| formula | symmetry | method | result |
|---|---|---|---|
| rubidium lutetium oxide (RbLuO2) | P63/mmc, #194 | PBEsol | conventional cell volume 127.9 Å³; number of atoms in the cell 8 |
| NaAg2BiBr4Cl2 | P1 | PBEsol | conventional cell volume 279.1 Å³; number of atoms in the cell 10; volume per atom 27.91 Å³ |
| hafnium niobium nitride (HfNb2N) | P4/nmm, #129 | TM | conventional cell volume (8 atoms) 119.3 Å³ |
| wurtzite MgO | - | PBE | conventional cell volume (Z = 2) 48.56 Å³ |
| TiCoNi2 | P4/mmm | SevenNet-l3i5 (machine-learned potential) | conventional cell volume 46.78 Å³; number of formula units Z 1 |
| bismuth iron oxide (BiFeO3) | R-3, #148 | HSE06 | conventional cell volume (hexagonal axes, 90 atoms) 1492 Å³ |
| lutetium cobalt boride (LuCo3B2) | P6/mmm, #191 | r2SCAN | conventional cell volume (Z = 1) 62.70 Å³ |
| Mg2In intermetallic | Cmcm, #63 | r2SCAN | conventional cell volume 273.2 Å³; number of atoms in the cell 12 |
| tin oxide (SnO2) | P6222, #180 | SevenNet-l3i5 (machine-learned potential) | conventional cell volume 212.5 Å³; number of atoms in the cell 9 |
| alpha-AlO(OH) | - | r²SCANh | conventional cell volume (16 atoms) 117.0 Å³; volume per atom 7.310 Å³ |
| YAu3Zn2 intermetallic | P-3m1, #164 | r2SCAN | conventional cell volume (6 atoms) 111.1 Å³; volume per atom 18.52 Å³ |
| CoAl intermetallic | P-3m1, #164 | PBEsol | conventional cell volume 76.87 Å³; number of formula units Z 3; volume per atom 12.81 Å³ |
| BiN2F5 | Immm, #71 | HSE06+D3(BJ) | conventional cell volume (Z = 2) 292.3 Å³; volume per atom 18.27 Å³ |
| CuSnSb | F-43m | HSE06 | conventional cell volume 279.6 Å³; number of formula units Z 4; volume per atom 23.30 Å³ |
| tremolite Ca2Mg5Si8O22(OH)2 | - | r2SCAN | conventional cell volume 906.9 Å³; number of formula units Z 2; volume per atom 11.06 Å³ |
| Mg2La3In intermetallic | P4/mmm, #123 | r²SCAN+rVV10 | conventional cell volume (6 atoms) 185.9 Å³ |
| Mo4Se5Te3 | P3m1, #156 | PET-MAD-S 1.6+D3(BJ) (machine-learned potential) | conventional cell volume (12 atoms) 269.1 Å³; volume per atom 22.43 Å³ |
| orthorhombic Cu2CdGeS4 | - | r2SCAN | conventional cell volume (16 atoms) 316.6 Å³ |
| NaGaSe2 | I-42d | B1WC | conventional cell volume (Z = 4) 411.8 Å³ |
| Ba3Ga2O5Cl2 | I4/mmm, #139 | r²SCAN+rVV10 | conventional cell volume 402.5 Å³; number of atoms in the cell 24 |
| Ti2Rh2Co2ZnAl | P4mm, #99 | MACE-MPA-0 (machine-learned potential) | conventional cell volume 106.7 Å³; number of atoms in the cell 8 |
| Hf5Ti8Se12S14 | P-3m1, #164 | r²SCAN+rVV10 | conventional cell volume (39 atoms) 846.3 Å³; volume per atom 21.70 Å³ |
| mercury zinc sulfide (HgZn4S5) | I-4, #82 | r²SCAN+rVV10 | conventional cell volume 408.2 Å³; number of formula units Z 2; volume per atom 20.41 Å³ |
| lithium palladium silicide (LiPd2Si) | Fm-3m, #225 | r2SCAN | conventional cell volume (16 atoms) 205.9 Å³ |